Simulation summary

| Crystal | Symmetry | Functional | Result |
|---|---|---|---|
| indium gallium nitride (InGa₃N₄) | Pmm2 | r2SCAN meta-GGA | unit cell volume 99.11 Å³; number of formula units Z 1; volume per atom 12.39 Å³ |
| Al-Ni-Zn compound Al₄NiZn₃ | P4/mmm | SevenNet-l3i5 (machine-learned potential) | unit cell volume (Z = 1) 120.0 Å³ |
| hafnium tantalum nitride (Hf₅TaN₆) | Amm2 | DFT (PBE) | unit cell volume 276.1 Å³; number of atoms in the cell 24 |
| brannerite CdV₂O₆ | - | PET-MAD-S 1.6 (machine-learned potential) | unit cell volume 213.8 Å³; number of formula units Z 2 |
| CdS | P3m1 | Stillinger-Weber (force field) | unit-cell volume 496.6 Å³; number of formula units Z 10 |
| Ti-Mo-Mn compound Ti₃MoMn₄ | P4/mmm | r2SCAN meta-GGA | unit cell volume 106.4 Å³; number of formula units Z 1; volume per atom 13.30 Å³ |
| Ti-Mo-Co-Ni compound TiMoCoNi | F-43m | DFT (PBE) | unit cell volume (Z = 4) 208.2 Å³ |
| Ga₃Al₂NP₄ | R3m | DFT (PBEsol) | volume of the unit cell (hexagonal axes) 550.6 Å³; number of formula units Z 3; volume per atom 18.35 Å³ |
| gallium antimonide (GaSb) | R-3m | DFT (PBEsol) | volume of the unit cell (hexagonal axes, Z = 6) 345.2 Å³ |
| Zr4PdZn | Cmmm | r2SCAN meta-GGA | unit cell volume 243.1 Å³; number of atoms in the cell 12 |
| Re₅CN₂ | P6₃/mmc | r2SCAN meta-GGA | unit cell volume 176.6 Å³; number of atoms in the cell 16 |
| Sc-Hf-Sn compound ScHfSn | P4/nmm | SOGGA | unit cell volume (Z = 2) 134.8 Å³ |